Computed values

With DFT (r2SCAN), we obtain for Mg2SnSiP4 (space group I-4) (remark: signs depend on the cell's orientation) a d14 coefficient of -3.1 pC/N, a d15 coefficient of 1.1 pC/N, a d31 coefficient of -0.2 pC/N and a d36 coefficient of -4.8 pC/N.
Calculations on Nb$_{2}$TlPS$_{10}$ (space group Pc, #7) with r2SCAN+rVV10 and r2SCAN (remark: signs depend on the cell's orientation) yield a d31 coefficient of 4.3 pC/N, a d32 coefficient of -2.2 pC/N, a d33 coefficient of 2.5 pC/N and a d35 coefficient of 0.6 pC/N.